Computed values

Compound, Space group, System, Functional, Remark, Result, measured
Ca3GeO, "Pnma, orthorhombic", -, HSE06 with spin–orbit coupling, -, undoped conductivity σ along lattice vector c divided by scattering time τ at room temperature 4.3e-06 ×10¹⁸ per Ω m s; undoped conductivity σ along lattice vector c divided by scattering time τ at 600 K 0.0075 ×10¹⁸ per Ω m s; undoped conductivity σ along lattice vector c divided by scattering time τ at 900 K 0.12 ×10¹⁸ per Ω m s, -
stannite copper cadmium germanium sulfide, -, -, r2SCAN, -, ΔEf -0.53 eV/atom, -
MoTeS/WS2 van der Waals heterostructure, -, -, HSE06 with r2SCAN's spin-orbit shift, -, computed band gap of WS2 2.044 eV; computed band gap of MoTeS 1.490 eV, -
Co4Mn2TiSb3, "P3m1, trigonal", neutral vacant Co site (Va_Co), r2SCAN, -, vacancy-induced change in total magnetic moment 0.93 Bohr magnetons, -
Na2PdS2, Immm, -, PBEsol, doubtful, ε∞ (isotropic average) 7.141; static refractive index n(0) averaged over directions 2.672, -
diantimony pentoxide (Sb2O5), "C2/c, monoclinic", -, r2SCAN, -, modulus of rigidity 89.1 GPa; tensile modulus 223 GPa; negative ratio of transverse to axial strain 0.25; crystallographic density Dx 6.65 g/cm3; B 150 GPa; AU 0.83, density 6.7 g/cm³
rutile tin(IV) oxide, -, F–N complex (F_O–N_O), PBE0, F_O–N_O(+6) can rearrange into a lower defect; F_O–N_O(+6) may not be converged; F_O–N_O(+5) may not be converged; the host may rearrange around F_O–N_O(+5); the host may rearrange around F_O–N_O(+6), E(+6/+5) - E_VBM 0.57 eV, -
Fm-3m Al(110) on I-42d CuAlTe2(110), -, -, r2SCAN+rVV10 with HSE06 band edges, this method failed a lab check: a barrier's change between two metals on one substrate, Schottky barrier height for electrons 1.39 eV; Schottky barrier height for holes 0.723 eV, -
C7H7Cl2NO2S, "P-1, triclinic", -, r2SCAN with spin–orbit coupling, -, valence-band spin splitting 0.00 meV; valence-band spin-splitting coefficient α 0.00 eV Å; spin-orbit-induced spin splitting in the conduction band 0.00 meV; linear spin-splitting coefficient of the conduction band 0.00 eV Å, -
Li2CrPoO6, R3, -, r2SCAN, -, mean Bader charge on lithium atoms 0.91 e; mean Bader charge on chromium atoms 2.24 e; mean Bader charge on polonium atoms 2.37 e; mean Bader charge on oxygen atoms -1.07 e, -
Pt4La3Sb4, "Immm, orthorhombic", -, r2SCAN, -, imaginary part of the interband dielectric function at 3 eV 13; imaginary part of the interband dielectric function at 5 eV 9.7, -
RhIr2In4Ga, P-4n2, -, PBEsol, -, crystallographic density Dx 11.78 g/cm3; energy above the convex hull of competing phases 83 meV per atom; density of states at the Fermi level 0.12 per eV per atom, -
Lu2LaO3N, "Pnma, orthorhombic", -, r2SCAN, -, crystallographic density Dx 9.57 g/cm3; cohesive energy per atom 6.91 eV/atom, -
R-3m Bi(01-12) on P3221 SiO2(01-11), -, -, r2SCAN+rVV10 with HSE06 band edges, this method failed a lab check: a barrier's change between two metals on one substrate, Schottky barrier height for electrons 3.72 eV; Schottky barrier height for holes 4.14 eV, -
GaInCu2Se4, "I-42m, tetragonal", -, HSE06, -, computed direct band gap 0.849 eV, -
PdYP, "P6_3/mmc, hexagonal", -, vdW-DF2, -, lowest q = 0 optical phonon frequency ν_opt (minus sign if imaginary) -39.23 1/cm, -
C4H7N3S2, P21/c, -, rVV10, -, bulk elastic modulus 12 GPa, -
zinc-blende InP, F-43m, Mg on In's site next to N on P's site, HSE06, -, association energy (positive means attraction) for EF at the VBM 0.39 eV; association energy (positive means attraction) for EF at midgap 0.39 eV; association energy (positive means attraction) for EF at the CBM 0.39 eV; association energy (positive means attraction) for neutral pair from neutral constituents 0.39 eV, -
Pd5TiSi, "P4/mmm, tetragonal", "neutral interstitial Pd (Pd_i), 28 atoms per supercell", r2SCAN, -, DOS within ~0.4 eV of EF 0.331 states/eV per atom, -
cadmium(II) telluride (CdTe), -, Ag–Cl complex (Ag_Cd–Cl_Te), HSE06, -, association energy (positive means attraction) for EF at the VBM 0.37 eV; association energy (positive means attraction) for EF at midgap 0.53 eV; association energy (positive means attraction) for EF at the CBM 0.53 eV; association energy (positive means attraction) for neutral pair from neutral constituents 1.89 eV, -
CaCuGeO4·H2O, "P2_1/c, monoclinic", T = 600 K, r2SCAN, -, κph 2.7 W/m-K; κL (isotopically pure) 2.7 W/m-K; polycrystalline lattice thermal conductivity (100 nm grain size) 2.4 W/m-K; thermal diffusivity due to phonons 0.89 mm²/s; volumetric heat capacity at constant volume 3.08 MJ/(m³ K), -
Ti4Sb, "Imma, orthorhombic", -, r2SCAN, -, bulk elastic modulus 114 GPa, -
MoW3Te4Se4, "P3m1, trigonal", -, HSE06, -, computed band gap 0.58 eV, -
MnMo2Hf, "F-43m, cubic", -, PET-OMat-S (machine-learned potential), -, lowest q = 0 optical phonon frequency ν_opt (minus sign if imaginary) 182.5 1/cm, -